NaTlMg2F6 [P4/mmm, no. 123] | HSE06 | computed smallest direct gap 5.65 eV | computed band-gap energy (incl. SOC) 5.36 eV | computed minimum direct band gap with spin-orbit coupling 5.36 eV
Cu5Au2Ga2 [P-1, no. 2] | r²SCAN | hyperbolic window width 0.00 eV | average interband dielectric loss factor ε″ over the 800–2500 nm band 58